{"formula": "MnBeZn14Ge16As24P8", "sg": "P1", "xc": "r2SCAN meta-GGA", "conventional cell volume (64 atoms) [Å³]": 1391}
{"formula": "BaTiS3 (barium titanium sulfide)", "sg": "P4mm", "xc": "SOGGA", "remark": "doubtful", "conventional cell volume [Å³]": 106.3, "number of formula units Z": 1}
{"formula": "Nb10Ge7", "sg": "P-31m", "xc": "r2SCAN+SOC", "conventional cell volume [Å³]": 284.5, "number of formula units Z": 1}
{"formula": "Ga6SbIO14F2", "sg": "Imm2", "xc": "optB86b-vdW", "conventional cell volume (48 atoms) [Å³]": 515.0, "volume per atom [Å³]": 10.73}
{"formula": "AsSeI", "sg": "Pnma", "xc": "rev-vdW-DF2", "conventional cell volume (12 atoms) [Å³]": 346.7, "volume per atom [Å³]": 28.89}
{"formula": "CaLu2Co9", "sg": "R-3m", "xc": "r2SCAN meta-GGA", "conventional cell volume (hexagonal axes) [Å³]": 514.8, "number of atoms in the cell": 36}
{"formula": "U2PdSb4", "sg": "P-4m2", "xc": "r2SCAN+rVV10", "conventional cell volume (7 atoms) [Å³]": 180.4, "volume per atom [Å³]": 25.77}
{"formula": "CaGdIn2", "sg": "P4/mmm", "xc": "r2SCAN meta-GGA", "conventional cell volume (4 atoms) [Å³]": 110.6, "volume per atom [Å³]": 27.66}
{"formula": "ordered In0.5GaAl0.5O3", "sg": "C2/m", "xc": "r2SCAN meta-GGA", "conventional cell volume [Å³]": 445.6, "number of atoms in the cell": 40, "volume per atom [Å³]": 11.14}
{"formula": "Ra4Mg4SbP3H4", "sg": "P3m1", "xc": "SOGGA", "conventional cell volume [Å³]": 360.4, "number of atoms in the cell": 16}
{"formula": "ThOs2B2", "sg": "Fddd", "xc": "r2SCAN meta-GGA", "conventional cell volume [Å³]": 606.4, "number of atoms in the cell": 40, "volume per atom [Å³]": 15.16}
{"formula": "FeRh5Pt4", "sg": "P4/mmm", "xc": "GGA-PBEsol", "remark": "not the ground state", "conventional cell volume [Å³]": 138.8, "number of formula units Z": 1}